Simulation summary

r2SCAN gives Ca2NF (calcium nitride fluoride) [R3m] a principal component of the electric field gradient at the nitrogen site of 0.72 ×10²¹ V/m², an EFG asymmetry parameter η at the N site of 0.00, an absolute value of the nuclear quadrupole coupling constant of nitrogen of 0.357 MHz, a highest zero-field quadrupole resonance frequency of the N nuclei of 0.267 MHz, a principal component of the electric field gradient at the fluorine site of -1.34 ×10²¹ V/m² and an EFG asymmetry parameter η at the F site of 0.00. r2SCAN gives CoHf2 [Fd-3m] a principal component of the electric field gradient at the cobalt site of 6.10 ×10²¹ V/m², an EFG asymmetry parameter η at the Co site of 0.00, an absolute value of the nuclear quadrupole coupling constant of cobalt of 61.9 MHz and a highest zero-field quadrupole resonance frequency of the Co nuclei of 13.3 MHz.